Calculations on triclinic Hg2ZnTe2I2 (space group P1) with at 0 K, r²SCAN+rVV10 yield a largest clamped electro-optic coefficient of 21.05 pm/V, a largest n³r at constant strain of 368.0 pm/V and a maximum clamped electro-optic figure of merit n³r/ε (ε along the field) of 25.38 pm/V.

Calculations on hexagonal YZnGe (space group P-6m2) with PBEsol with the coupling to phonons yield a linear specific heat coefficient of 4.64 mJ/(mol K²).

Calculations on layered perovskite K2MgF4 with r²SCAN, of the electrons alone, at long wavelengths yield an optical birefringence of 0.002 and a real part of the refractive index of 1.405. As measured, it has a refractive index of 1.379 (at 589 nm, middle principal value).

With DFT-PBE, we obtain for Sr2HfTiO6 (space group I4/m) (remark: without LO-TO splitting) a highest optical phonon frequency at Γ of 796 cm⁻¹.